Computed values

GGA-PBE predicts that InGaO3 (space group R3c) has a cell volume (hexagonal axes) of 344.2 Å³ and a number of atoms in the cell of 30.